DFT results

Cr2K3Cl7 in I4/mmm, no. 139; DFT-HSE06; largest sphere-integrated Cr moment magnitude: 3.54 μ_B
Cs2Np3O14Se2 in P-1, no. 2; DFT-HSE06; largest sphere-integrated Np moment magnitude: 0.82 μ_B
NiCs2SF6 in I4/mmm, no. 139; DFT-HSE06; largest sphere-integrated Ni moment magnitude: 1.71 μ_B
MgPd2F8 in C2/m; DFT-HSE06; largest sphere-integrated Pd moment magnitude: 0.61 μ_B
Ge2VBr6 in C2/m, no. 12; DFT-HSE06; largest sphere-integrated V moment magnitude: 2.60 μ_B
UInRbCl6 in P-31c, no. 163; DFT-HSE06; largest sphere-integrated U moment magnitude: 1.88 μ_B
UScCa2O6 in P2_1/c, no. 14; DFT-HSE06; largest sphere-integrated U moment magnitude: 0.87 μ_B
ReBa2O3N in Cmcm, no. 63; DFT-HSE06; largest sphere-integrated Re moment magnitude: 0.39 μ_B; largest sphere-integrated N moment magnitude: 0.10 μ_B